Crystal & Symmetry & System & Method & Remark & Result \\
\hline
Ba2MgAu3Ge4 & P-4m2 & - & r²SCAN & - & bulk modulus 69 GPa \\
Ba2LaBiO6 & Fm-3m & - & r²SCAN & - & highest NQR line (O) 1.19 MHz \\
C-type Ho$_2$O$_3$ & - & at 300 kelvin & r²SCAN & - & cubic forces at classical thermal displacements percent of harmonic 14; four phonon percent of heat carrying phonons scattering 2; tunnelling percent of conductivity 6 \\
monoclinic HfO$_2$ & P2$_1$/c & C on the Hf site (CHf) & DD-RSH-CAM & - & transition level above valence band (+4/+3) 0.88 eV; transition level below conduction band (+4/+3) 5.99 eV; transition level above valence band (+1/0) 1.62 eV; transition level below conduction band (+1/0) 5.25 eV; transition level above valence band (0/-2) 5.08 eV; transition level below conduction band (0/-2) 1.79 eV \\
weberite-type TaSm$_3$O$_7$ & C222$_1$ & - & r²SCAN & - & electron Frohlich coupling 3.31; electron polaron binding 241 meV; hole Frohlich coupling 3.98; hole polaron binding 294 meV; hole polaron mass 6.1 m_e; mean longitudinal polar phonon 70 meV \\
LaEuH5 & I41md & - & r²SCAN & - & mean Bader charge (La) 1.82 e; mean Bader charge (Eu) 1.51 e; mean Bader charge (H) -0.67 e \\
PdRbCsH$_4$ & Pmmm & - & r²SCAN & without LO-TO splitting & top optical phonon 1843 cm⁻¹ \\
LiSi$_2$N$_3$ & Cmc2$_1$ & - & derived from AMSET without the carriers' screening of phonons (r²SCAN's bands fitted to HSE06's, with spin-orbit coupling), and from the phonons' Boltzmann equation (r²SCAN) & - & peak figure of merit with holes at 600 K for the lattice scaled from 300 K 0.016 \\
I-42d AgAlS2(110) on Cmcm Ta3N5(001) & - & - & r²SCAN+rVV10 & - & work of separation 1.69 J/m²; shortest distance across 1.87 Å; interface dipole 1.89 eV \\
AlCdAgTe$_3$ & I-42d & (110) facet & r²SCAN & - & surface energy 0.30 J/m² \\
AlCrV$_4$ & C2/m & - & r²SCAN & - & elastic constant (C11) 242 GPa; elastic constant (C12) 51.0 GPa; elastic constant (C13) 59.6 GPa; elastic constant (C22) 245 GPa; elastic constant (C23) 76.7 GPa; elastic constant (C33) 219 GPa \\
CuPd$_4$Sr$_2$Si$_3$ & P-4m2 & - & r²SCAN & - & shear modulus 31.1 GPa; Young's modulus 84.8 GPa; Poisson ratio 0.37; density 6.72 g/cm³; hydrostatic bulk modulus 105 GPa; universal anisotropy index 0.58 \\